Computed values

Zn5S3Se2 [R3m] by PET-MAD-S 1.6 (machine-learned potential) -> cell volume (hexagonal axes) 624.7 Å³, number of formula units Z 3
Ba$_{2}$Mg$_{2}$P$_{2}$O [No. 139] by AM05 -> cell volume 308.2 Å³, number of atoms in the cell 14, volume per atom 22.01 Å³
Ba$_{2}$Pt$_{2}$Pd$_{2}$As$_{3}$ [No. 119] by r2SCAN -> cell volume (Z = 2) 398.2 Å³, volume per atom 22.12 Å³
CuGeP$_{2}$ [No. 122] by LDA -> cell volume (Z = 4) 285.9 Å³
CaAuCuSi$_{2}$ [No. 22] by r2SCAN -> cell volume 349.0 Å³, number of formula units Z 4
Ni3Si [I4/mmm] by r2SCAN -> cell volume (16 atoms) 167.0 Å³
hcp Ti by EAM (force field) -> cell volume (2 atoms) 35.73 Å³, volume per atom 17.86 Å³
NdFeO3 [Pnma] by HSE06+D3 -> cell volume 232.0 Å³, number of atoms in the cell 20
MnGaAl$_{2}$ [No. 139] by LDA -> cell volume (Z = 2) 106.0 Å³, volume per atom 13.24 Å³
Ag$_{2}$HgSiSeTe$_{3}$ [No. 8] by r2SCAN -> cell volume 481.3 Å³, number of atoms in the cell 16, volume per atom 30.08 Å³
InGaAl2Sb4 [Pm] by PBE -> cell volume 253.0 Å³, number of formula units Z 1
NaRu(CO3)2 [R-3] by r2SCAN -> cell volume (hexagonal axes, Z = 3) 312.0 Å³